DFT results

Crystal	Functional	Unit cell volume [Å³]	Number of formula units Z
wurtzite MgTe	rSCAN	135.3	2